With DFT (r2SCAN), we obtain for Co4 Ga5 Rh1 [P4/mmm, #123] a net moment of 0.0 μB/atom.
With DFT (r2SCAN), we obtain for B12 Th1 [Fm$\bar{3}$m, #225] an interband ε2 (3 eV) of 8.0 and an interband ε2 (5 eV) of 5.9.
With DFT (r2SCAN), we obtain for Ag1 Ga8 Pd2 [C2/m, #12] an electrons per atom (filled shells, Pd 4d) of 9.2, a band centre from the Fermi level (filled shells, Pd 4d) of -3.99 eV, an electrons per atom (filled shells, Ag 4d) of 9.7, a band centre from the Fermi level (filled shells, Ag 4d) of -5.73 eV, an electrons per atom (filled shells, Ga 4s) of 1.1 and a band centre from the Fermi level (filled shells, Ga 4s) of -6.29 eV.
With DFT (r2SCAN), we obtain for Al5 Ba1 Pd1 Pt1 [Imm2, #44] a bulk modulus of 74 GPa.
With r2SCAN+rVV10, we obtain for C$_8$H$_8$BrNOTe [C2/c, #15] a mean Bader charge (C) of 0.00 e, a mean Bader charge (H) of 0.06 e, a mean Bader charge (O) of -0.64 e, a mean Bader charge (N) of -0.37 e, a mean Bader charge (Te) of 1.03 e and a mean Bader charge (Br) of -0.51 e.
With DFT (r2SCAN), we obtain for Li2AgSb [F-43m] an energy of formation of -0.5 eV/atom.
Calculations on Be3 Te4 Zn1 [P$\bar{4}$3m, #215] with DFT (r2SCAN) yield an electron Frohlich coupling of 0.278, an electron polaron binding of 12 meV, an electron polaron mass of 0.33 m_e, a hole Frohlich coupling of 0.357, a hole polaron binding of 16 meV and a hole polaron mass of 0.53 m_e.
Calculations on Pt7Ge2Sb [I4/mmm] with DFT (r2SCAN) yield a states at the Fermi level of 0.29 per eV per atom.
With DFT-PBEsol, we obtain for As1 Cu3 Te4 [Pmn2$_1$, #31] (remark: without LO-TO splitting) a top optical phonon of 200 cm-1.
With DFT (r2SCAN), we obtain for tI32-BaGe$_3$ a shear modulus of 35.8 GPa, a Young's modulus of 85.7 GPa, a Poisson ratio of 0.20, a density of 5.99 g/cm³, a hydrostatic bulk modulus of 46.6 GPa and a universal anisotropy index of 0.07.
With DFT (r2SCAN), we obtain for C4 Ca2 La1 Ru1 [C2/m, #12] a wavelength (dip in reflectance) of 660 nm and a reflectance (dip in reflectance) of 35 %.
With DFT (r2SCAN), we obtain for Cu1 Ge4 Pd3 Sr2 [P$\bar{4}$m2, #115] a superconducting gap of 0.38 meV, a gap spread of 37 %, a London penetration depth of 52 nm, a coherence length of 200 nm, a Sommerfeld coefficient with phonon enhancement of 20 mJ/(K² mol of formula units) and a states of both spins at Fermi level of 0.50 per eV per atom.
Calculations on Cl6 Ge1 Zr1 [C2/m, #12] with r2SCAN+rVV10 yield a mean Bader charge (Zr) of 2.43 e, a mean Bader charge (Ge) of 1.24 e and a mean Bader charge (Cl) of -0.61 e.
Calculations on PbBiNpO6 [P42nm] with DFT (r2SCAN) yield an energy above hull of 85 meV/atom, a cohesive energy of 4.92 eV/atom, a density of 7.98 g/cm³ and a formation energy with spin-orbit coupling of -1.927 eV/atom.
Calculations on As2SeSCl2 [Pm] with RPA@r2SCAN (remark: doubtful: the cell and its end members may not have kept one structure) yield an energy of mixing from AsSCl and AsSeCl in the P21/m structure of 3.484 meV/atom.
With DFT (LDA), we obtain for HfTa2Nb3C6 [P4mm] (remark: doubtful: it includes the strain energy of another functional's geometry) an energy of formation of -0.7 eV/atom.
Calculations on Ge1 Mo1 Pd1 [P$\bar{6}$2m, #189] with HISS yield a calculated band gap of 0.0 eV.
Calculations on Ru3RhPt2 [P3m1] with DFT (LDA) (remark: doubtful: it includes the strain energy of another functional's geometry) yield an energy of formation of 0.0 eV/atom.
Calculations on Fe2 Ge1 O4 [I4$_1$/a, #88] (at 600 kelvin) with r2SCAN+U yield a cubic forces at classical thermal displacements percent of harmonic of 25, a four phonon percent of heat carrying phonons scattering of 7 and a tunnelling percent of conductivity of 12.
With r2SCAN+U, we obtain for Mg3 Ni3 O8 Pt1 [R$\bar{3}$m, #166] an elastic constant (C11) of 291 GPa, an elastic constant (C12) of 102 GPa, an elastic constant (C13) of 96.8 GPa, an elastic constant (C33) of 275 GPa, an elastic constant (C44) of 93.5 GPa and an elastic constant (C14) of -2.3 GPa.
Calculations on the Mössbauer signal from 121Sb nuclei in Ru2 Sb1 Te3 [Pm, #6] with DFT (r2SCAN) yield an isomer shift against InSb (Sb) of -0.36 mm/s, a quadrupole coupling (Sb) of -11.40 mm/s, a field gradient Vzz (Sb) of 26.0 ×10²¹ V/m² and a field gradient's asymmetry (Sb) of 0.97.
With r2SCAN+rVV10, we obtain for C$_{12}$H$_{14}$N$_2$NiO$_4$ [C2/c, #15] a bulk over shear modulus of 3.87, a longitudinal sound speed of 5.50 km/s, a transverse sound speed of 2.41 km/s, a mean sound speed of 2.72 km/s, a Debye temperature of 385 K and a minimum lattice thermal conductivity of 1.3 W/(m K).
Calculations on electrons in the conduction band of wurtzite CdTe with PBEsol on HSE06 bands+SOC yield a drift mobility at 300 K of 1500 cm²/(V s), a weighted mobility at 300 K of 48 cm²/(V s), a diffusion coefficient at 300 K of 39 cm²/s, a momentum relaxation time at 300 K of 92 fs, an acoustic branches share of resistance to nearest 5 percent of 0.00 and a conductivity mass at 300 K of 0.11 m_e.
With r2SCAN+U, we obtain for Ba2Mn2O5 [Pbam] a mean phonon frequency (Ba) of 118 cm-1, a mean phonon frequency (Mn) of 274 cm-1 and a mean phonon frequency (O) of 366 cm-1.